- CuLi4KO2Se in P4/mmm: MACE-MPA-0 (machine-learned potential) unit cell volume (9 atoms) 152.5 Å³
- TlCu3In6SnSe13 in R3: r2SCAN+rVV10 unit cell volume (hexagonal axes) 1946 Å³, number of atoms in the cell 72
- iron platinum arsenide FePtAs in P-62m: SevenNet-l3i5 (machine-learned potential) unit cell volume 130.3 Å³, number of formula units Z 3, volume per atom 14.47 Å³
- WSi2O6 in C2/c: r2SCAN+U unit cell volume 444.6 Å³, number of formula units Z 4
- Sr-In-Ag-Ga compound Sr2InAg4Ga3 in P-4m2: optB86b-vdW unit cell volume (10 atoms) 225.1 Å³
- CsGeCl3 in R3m: r2SCAN unit cell volume (hexagonal axes) 481.2 Å³, number of formula units Z 3
- rutile TiO2 in P42/mnm: r2SCAN+D3(BJ) unit cell volume 61.93 Å³, number of atoms in the cell 6
- PtSnS2Se2 in C2/m: PET-MAD-S 1.6+D3(BJ) (machine-learned potential) unit cell volume (Z = 2) 275.2 Å³, volume per atom 22.94 Å³